Computed values

Within r²SCAN + spin-orbit coupling, NbRhGe (Pnma) (remark: The undoped crystal's own electrons and holes change the coefficient by 10 μV/K or more up to 10²¹ per cm³ at 300 K, up to 10²¹ at 600 K and up to 10²¹ at 900 K, and the second set's often at heavier doping and lower temperature too. Those values hang on the overlap, and on giving electrons and holes the same relaxation time. HSE06 gives these bands no gap) is found to have an undoped c-axis Seebeck coefficient at 300 K of 18 uV/K, an undoped c-axis Seebeck coefficient at 600 K of 14 uV/K and an undoped c-axis Seebeck coefficient at 900 K of 9 uV/K. Within strained cells' levels (r²SCAN, without spin-orbit coupling), trigonal hafnium diselenide (HfSe2) (P-3m1, #164) is found to have a deformation potential constant E1 for electrons of 3.1 eV. tetragonal BTO was studied in HSE06, where its E_f equals -3.23 eV per atom. Experimentally, BaTiO3 (P4mm) has a formation enthalpy of -1659.8 kJ/mol (298 K). Ag2PtF8 (C2/m) was studied in r2SCAN, where its shear modulus G equals 13.2 GPa, its tensile modulus equals 36.0 GPa, its Poisson's ratio ν equals 0.37, its theoretical density equals 6.19 g/cc, its B equals 38.8 GPa and its elastic anisotropy index Aᵁ equals 5.0. Within r2SCAN, monoclinic Ca2PdAu (P21/m, #11) is found to have a L* of 79, an a* (CIELAB colour) of 1, a CIE b* of 8 and a chroma (C*ab) of 8. tetragonal TaCo3 (I4/mmm, #139) was studied in r2SCAN, where its calculated energy band gap equals 0.00 eV. Within DD-RSH-CAM, antisite Zr on the Zn sublattice in rhombohedral Bi2ZnZrO6 (R3, #146) (remark: further charges may be stable) is found to have a (2+/0) transition level above the valence band of 3.62 eV and a (2+/0) transition level below the conduction band of 1.22 eV. Within r²SCAN + spin-orbit coupling, mobile holes (h⁺) in tetragonal AgMgInF6 (P42nm, #102) (remark: The holes are so heavy that they may hop rather than move in bands, which the calculation assumes) is found to have a Seebeck coefficient S at T = 300 K and doping concentration 1e+18 cm⁻³ of 816 uV/K, a Seebeck coefficient S at T = 300 K and doping concentration 1e+19 cm⁻³ of 618 uV/K, a Seebeck coefficient S at T = 300 K and doping concentration 1e+20 cm⁻³ of 419 uV/K and a Seebeck coefficient S at T = 300 K and doping concentration 1e+21 cm⁻³ of 216 uV/K. Within r2SCAN, orthorhombic W3Zn2CdGe6 (Fmmm, #69) is found to have a lowest optical phonon frequency at Γ (imaginary shown as negative) of -115.0 cm-1. rhombohedral CaCr2HfO6 (R3, #146) was studied in r²SCAN+U, where its ΔE to next VB (same spin) equals 0.01 eV. The (11-20) surface of Ti2IrGa3 (P63/mmc) was studied in the study of adsorption in HSE06 (starting from r²SCAN's structures), where its adsorption energy E_ads of Cl at the HSE06 level equals -2.214 eV. Within r²SCAN+DMFT at 600 K with a fixed double counting, paramagnetic, hexagonal Fe3GaSn2 (P6/mmm, #191) is found to have a paramagnetic DMFT band gap of 0.0 eV, a maximum instantaneous local moment along a single axis (DMFT) of 2.20 μ_B and a DMFT local moment m_loc on long timescales of 1.56 μ_B.